With r2SCAN, we obtain for LaSc2Zn (No. 123) a mean Bader basin volume (La) of 34.7 Å³, a mean Bader basin volume (Sc) of 17.0 Å³ and a mean Bader basin volume (Zn) of 28.9 Å³.
Calculations on CeNCl (P4/nmm) with r2SCAN yield a mean Bader basin volume (Ce) of 17.2 Å³, a mean Bader basin volume (N) of 12.2 Å³ and a mean Bader basin volume (Cl) of 25.1 Å³.
Calculations on SrPd2Al (R-3m) with r2SCAN yield a mean Bader basin volume (Sr) of 20.3 Å³, a mean Bader basin volume (Pd) of 28.2 Å³ and a mean Bader basin volume (Al) of 11.8 Å³.
With r2SCAN, we obtain for LiGd(CN2)2 (No. 11) a mean Bader basin volume (Li) of 3.1 Å³, a mean Bader basin volume (Gd) of 14.9 Å³, a mean Bader basin volume (C) of 6.1 Å³ and a mean Bader basin volume (N) of 15.8 Å³.
Calculations on SrCaZn2As3 (C2/m) with r2SCAN yield a mean Bader basin volume (Sr) of 19.1 Å³, a mean Bader basin volume (Ca) of 14.0 Å³, a mean Bader basin volume (Zn) of 15.5 Å³ and a mean Bader basin volume (As) of 31.8 Å³.
Calculations on RbGaS2 (No. 15) with r²SCAN+rVV10 yield a mean Bader basin volume (Rb) of 27.0 Å³, a mean Bader basin volume (Ga) of 12.4 Å³ and a mean Bader basin volume (S) of 32.1 Å³.